First-principles data

MACE-MPA-0 (machine-learned potential) run on AuLaO3 (R-3c, no. 167) finished: unit-cell volume (hexagonal axes) = 422.8 Å³, number of atoms in the cell = 30
DFT-PBEsol run on Ba5SSe4 (Immm, no. 71) finished: unit-cell volume = 688.4 Å³, number of formula units Z = 2
r²SCAN+rVV10 run on Ca4Sb2Te (I-42d, no. 122) finished: unit cell volume (Z = 4) = 840.6 Å³
mBEEF run on GaMg4Pt2Sn (P-6m2, no. 187) finished: unit-cell volume = 147.4 Å³, number of atoms in the cell = 8
CHGNet 0.3.0+D3(BJ) (machine-learned potential) run on O6SnSr2Ti (I4/m, no. 87) finished: unit cell volume (Z = 2) = 253.8 Å³, volume per atom = 12.69 Å³
PET-OMAD-S (machine-learned potential) run on Ag2Li2SeTe (P-6m2, no. 187) finished: cell volume = 121.0 Å³, number of atoms in the cell = 6, volume per atom = 20.17 Å³
rVV10 run on MgAsSe3 (R-3) finished: unit cell volume (hexagonal axes) = 766.5 Å³, number of formula units Z = 6
rev-vdW-DF2 run on Hf3Se4Te2 (C2/m, no. 12) finished: cell volume V (18 atoms) = 482.8 Å³
DFT-r2SCAN run on AlSi (P21/m) finished: unit-cell volume (Z = 16) = 606.4 Å³, volume per atom = 18.95 Å³
DFT (LDA) run on Fe3Ti2Y (P4/mmm, no. 123) finished: unit cell volume = 81.13 Å³, number of formula units Z = 1
DFT-PBEsol run on NaGe2N3 (Cmc21) finished: cell volume (Z = 4) = 293.7 Å³
DFT-PBEsol run on full-Heusler GeMnRh2 finished: cell volume V = 217.3 Å³, number of formula units Z = 4
DFT-r2SCAN run on Al2Li2S6Si (Cc, no. 9) finished: unit cell volume = 920.9 Å³, number of formula units Z = 4
PBE+D3(BJ) run on Hf3Se3Te5Zr (Cm, no. 8) finished: conventional cell volume = 655.2 Å³, number of formula units Z = 2, volume per atom = 27.30 Å³
PBE+D3 run on BrCdHgS (Cmmm, no. 65) finished: volume of the conventional unit cell = 863.4 Å³, number of atoms in the cell = 32, volume per atom = 26.98 Å³
r²SCAN+rVV10 run on In2Te3 (Cm, no. 8) finished: cell volume V (Z = 2) = 331.5 Å³